| crystal | space group | system | functional | remark | result |
|---|---|---|---|---|---|
| Fe13Ba2O22 | No. 64 | - | DFT-r2SCAN | - | theoretical density 5.462 g/cm^3; avg. NN distance rNN 1.998 Å; lattice constant a 11.68 Å; lattice constant b 10.06 Å; lattice parameter c 14.00 Å; average distance from the Fe site to its 6 nearest neighbors 2.030 Å |
| Y3Mg7Ru | P63/mmc | - | DFT-r2SCAN | - | calculated bandgap 0.00 eV |
| LiBaP | P-6m2 | (11-20) surface, 13.1 Å film | DFT-r2SCAN | - | VBM depth below vacuum 2.77 eV |
| CsTiON | Pca21 | - | DFT-r2SCAN | - | distance to the convex hull 11 meV/atom; atomization energy per atom 5.25 eV atom⁻¹; theoretical density 4.56 g/cm^3 |
| CoYC2 | No. 38 | - | DFT-r2SCAN | - | formation enthalpy -0.38 eV atom⁻¹ |
| CsHgNbCl6 | P312 | - | r2SCAN+rVV10 | - | EFG tensor eigenvalue Vzz for Cs 3.34 ×10²¹ V/m²; Cs-site field-gradient asymmetry parameter 0.00; magnitude of the Cs quadrupole coupling constant 0.277 MHz; highest zero-field quadrupole resonance frequency of the Cs nuclei 0.059 MHz; EFG tensor eigenvalue Vzz for Nb 0.143 ×10²¹ V/m²; Nb-site field-gradient asymmetry parameter 0.00 |
| NpBaRb2Se4 | No. 10 | - | r2SCAN+rVV10 | - | mean atomic volume 34.3 Å3/atom |
| alpha-Al2O3 | R-3c | Ga on Al's site next to Zn on Al's site | DFT-HSE06 | some electrons of Ga_Al–Zn_Al(-3) may be the host's own | E(-/3-) - E_VBM 7.86 eV; E_CBM - E(-/3-) 0.25 eV |
| delta-GeS2 | No. 142 | - | r2SCAN+rVV10 | - | average Ge vibrational frequency ωav 209 cm⁻¹; average S vibrational frequency ωav 253 cm⁻¹ |
| Fe2Ga2S5 | P-3m1 | sheet, 2 layers | DFT-r2SCAN | not the ground state | VBM depth below vacuum 4.31 eV |
| Ir3Fe13 | No. 221 | - | DFT-r2SCAN | - | rigidity modulus 89 GPa; Young's modulus 233 GPa |
| RuP3O9 | No. 2 | (01-1) facet, outermost layer O, subsurface P | DFT-r2SCAN | - | surface LUMO depth below the bulk conduction band minimum 0.67 eV; average surface stress (fxx + fyy)/2 (positive in tension) 0.5 N/m |